| Compound | Space group | Functional | Result |
|---|---|---|---|
| FeRh5Ir6 | Immm | DFT (r2SCAN) | zz component of the Fe electric-field-gradient tensor in its principal axis system -0.38 ×10²¹ V/m² |
| tetragonal germanium(IV) oxide | I4/m, no. 87 | DFT (r2SCAN) | zz component of the Ge electric-field-gradient tensor in its principal axis system 3.03 ×10²¹ V/m²; electric field gradient asymmetry η at the germanium nucleus 0.96; Ge NQCC (absolute value) 14.3 MHz; highest-frequency Ge NQR line 2.20 MHz |